We ran r2SCAN+rVV10 with HSE06 band edges on an iron atom occupying a magnesium lattice site in ZnMg2Te3 (No. 9) (4a site (0, 0.08, 0), most favorable growth conditions for the defect) (remark: further charges may be stable) and found that its formation energy with Fermi level at valence band top (charge +1) is -0.17 eV, its formation energy with Fermi level at valence band top (charge 0) is 0.51 eV, its formation energy with Fermi level at valence band top (charge -1) is 2.67 eV and its formation energy with Fermi level at valence band top (charge -2) is 6.49 eV. When silicon on the sulfur site in tetragonal SiS2 (growth conditions most conducive to defect formation) is calculated with r2SCAN with HSE06 band edges (remark: further charges may be stable), the formation energy with Fermi level at valence band top (charge +1) is 1.09 eV, the formation energy with Fermi level at valence band top (charge 0) is 2.64 eV, the formation energy with Fermi level at valence band top (charge -1) is 5.23 eV and the formation energy with Fermi level at valence band top (charge -2) is 9.25 eV. We ran r2SCAN+rVV10 with HSE06 band edges on sulfur on the selenium site in Cd2MgSe2S (No. 36) (growth conditions most conducive to defect formation) and found that its formation energy with Fermi level at valence band top (charge 0) is 0.00 eV. When hydrogen in an interstitial position in CaBa2C6O6N6 (No. 148) (growth conditions most conducive to defect formation) is calculated with r2SCAN with HSE06 band edges, the formation energy with Fermi level at valence band top (charge +1) is -1.98 eV, the formation energy with Fermi level at valence band top (charge 0) is 2.65 eV and the formation energy with Fermi level at valence band top (charge -1) is 5.57 eV. When cadmium on the rubidium site in CdRbCl3 (No. 62) (growth conditions most conducive to defect formation) is calculated with r2SCAN+rVV10 with HSE06 band edges, the formation energy with Fermi level at valence band top (charge +1) is -2.49 eV, the formation energy with Fermi level at valence band top (charge 0) is 1.17 eV and the formation energy with Fermi level at valence band top (charge -1) is 5.17 eV. We ran r2SCAN with HSE06 band edges on As vacancy in SrZnAsF (P4/nmm) (in the growth that favours it most) and found that its formation energy with Fermi level at valence band top (charge +1) is 0.42 eV and its formation energy with Fermi level at valence band top (charge 0) is 1.91 eV. We ran r2SCAN with HSE06 band edges on a zinc atom occupying a gallium lattice site in Ga2O3 (No. 60) (growth conditions most conducive to defect formation) and found that its formation energy with Fermi level at valence band top (charge 0) is 2.50 eV and its formation energy with Fermi level at valence band top (charge -1) is 3.98 eV. We ran r2SCAN+rVV10 with HSE06 band edges on a nitrogen atom occupying a tellurium lattice site in 2H-MoTe2 (growth conditions most conducive to defect formation) and found that its formation energy with Fermi level at valence band top (charge 0) is 1.68 eV and its formation energy with Fermi level at valence band top (charge -1) is 2.03 eV. We ran r2SCAN with HSE06 band edges on a lanthanum atom occupying an yttrium lattice site in Y2C3O9 (No. 199) (growth conditions most conducive to defect formation) and found that its formation energy with Fermi level at valence band top (charge 0) is 0.13 eV, its formation energy with Fermi level at valence band top (charge -1) is 6.83 eV, its formation energy with Fermi level at valence band top (charge -2) is 13.03 eV, its formation energy with Fermi level at valence band top (charge -3) is 19.98 eV and its formation energy with Fermi level at valence band top (charge -4) is 27.84 eV. We ran r2SCAN with HSE06 band edges on a magnesium atom occupying an indium lattice site in AlInCu2Se4 (No. 121) (growth conditions most conducive to defect formation) and found that its formation energy with Fermi level at valence band top (charge 0) is 0.64 eV and its formation energy with Fermi level at valence band top (charge -1) is 0.72 eV. When Mg on Cu's site in Cu2InGaS4 (I-4) (site 2c at 0 0.5 0.25, in the growth that favours it most) is calculated with r2SCAN with HSE06 band edges, the formation energy with Fermi level at valence band top (charge +1) is -0.51 eV and the formation energy with Fermi level at valence band top (charge 0) is 1.14 eV. We ran r2SCAN+rVV10 with HSE06 band edges on a missing sulfur atom in Ba3S4I2 (No. 15) (8f (0.2, 0.29, 0.4), at equilibrium with the competing phases the host would decompose into) (remark: further charges may be stable) and found that its formation energy with Fermi level at valence band top (charge 0) is 0.92 eV.